Y₂SbSe (C2/m)
functional: r2SCAN
density of states within about 0.4 eV of the Fermi level: 0.373 states/eV per atom
highest zone-centre vibration of the computed cell: 206.3 cm⁻¹

Pd5Sn7 (I4mm), neutral Pd vacancy (5-fold site), 36-atom cell
functional: r2SCAN
density of states within about 0.4 eV of the Fermi level: 0.353 states/eV per atom

NbMo₇ (P4/mmm), vanadium incorporated on the niobium sublattice, 1 in every 4 substituted
functional: mTASK
density of states within about 0.4 eV of the Fermi level: 0.468 states/eV per atom

Al₈SiCN₄S₂ (Amm2)
functional: PBEsol+D3(BJ)
density of states within about 0.4 eV of the Fermi level: 0.128 states/eV per atom